Computed values

- cubic perovskite RbZnF3 (space group Pm-3m): PBE electron effective mass 0.43 m_e
- SrHgO₂ (space group R3̄m): WC computed smallest direct gap 2.903 eV